Within r2SCAN+U+rVV10, yttrium manganese indium bromide (YMnInBr6) in P-31c, No. 163 is found to have a separation of the two highest valence bands in the VBM spin channel of 0.47 eV.